Computed values

We ran AM05 on HfBi2Sb (Cmc21) and found that its unit cell volume is 421.4 Å³ and its number of atoms in the cell is 16.
We ran PBE on Cd3CoSeS3 (Amm2) and found that its unit cell volume (16 atoms) is 397.3 Å³.
When Hf4Cr (I4/m) is calculated with PET-OMat-S (machine-learned potential), the unit cell volume (Z = 2) is 201.8 Å³ and the volume per atom is 20.18 Å³.
When RhCo2Ni2Al5 (P4/mmm) is calculated with PBEsol, the unit cell volume is 118.5 Å³ and the number of atoms in the cell is 10.
We ran HSEsol on CsHfO2F (P4/mmm) and found that its unit cell volume is 75.35 Å³ and its number of atoms in the cell is 5.
When K2PdTe2 (Immm) is calculated with PBE, the unit cell volume (Z = 2) is 337.2 Å³.
We ran HSE06+D3(BJ) on Ag2S3 (R-3m) and found that its unit cell volume (hexagonal axes) is 252.2 Å³ and its number of formula units Z is 3.
When HfZrO4 (P21/c) is calculated with r2SCAN, the unit cell volume is 152.4 Å³, the number of atoms in the cell is 12 and the volume per atom is 12.70 Å³.
We ran r2SCAN on Ra2LaBiO6 (R-3) and found that its unit cell volume (hexagonal axes, Z = 3) is 528.6 Å³ and its volume per atom is 17.62 Å³.
When VSiSe (P4/nmm) is calculated with rev-vdW-DF2, the unit cell volume (Z = 2) is 99.45 Å³ and the volume per atom is 16.57 Å³.
When CeMoO4Cl (Pc) is calculated with optB86b-vdW, the unit cell volume (28 atoms) is 429.5 Å³.
We ran r2SCAN+rVV10 on Hg2CdTe2S (Cmc21) and found that its unit cell volume is 749.8 Å³ and its number of formula units Z is 4.